First-principles data

r2SCAN, of the electrons alone, at long wavelengths run on lithium yttrium silver oxide LiY₂AgO₄ (C2) finished: refr. index = 2.066, birefringence magnitude = 0.066
DFT (PBE) run on MgPt intermetallic (P6̄m2) finished: N(E) within ~0.2 eV of E_F = 0.455 states/eV per atom, average v_F = 8.048 10⁵ m/s
HSE06 hybrid DFT run on KTl(CN)4 (Cmmm) finished: theoretical direct band gap = 5.63 eV
rev-vdW-DF2 run on Nb₇Mo₂Pd intermetallic (R3̄m) finished: cell volume per atom = 17.0 A^3/atom
r2SCAN meta-GGA run on ytterbium nickel hydride YbNiH₂ (P4/mmm) finished: density = 9.54 g/cm3, energy relative to competing phases = 71 meV/atom, cohesive energy per atom = 3.32 eV atom⁻¹, density of states at the Fermi level = 0.61 per eV per atom
G0W0 from r2SCAN run on sodium strontium selenide Na₂SrSe₂ (P3̄m1), gap: G0W0, wavelength: 589, thickness: 500 finished: theoretical G0W0 band gap to which the spectrum is shifted = 4.30 eV
DFT-LDA run on C (Fmmm), 2D sheet, 3-layer-thick film finished: energy of cleavage = 0.14 J m-2
r2SCAN meta-GGA run on LaVO4 (Cmcm) finished: density = 4.67 g/cm3, energy relative to competing phases = 35 meV/atom, cohesive energy per atom = 6.58 eV atom⁻¹